Simulation summary

When Cu2MoO6 (copper molybdenum oxide) [C2/c] is calculated with r2SCAN, the heat of formation is -1.14 eV/atom. When MoVSe4 (molybdenum vanadium selenide) [P-3m1] is calculated with PBEsol+DMFT, the long-time d-shell moment in the paramagnet (maximum over sites) is 0.656 Bohr magnetons and the largest instantaneous d-shell moment m_inst is 1.900 Bohr magnetons.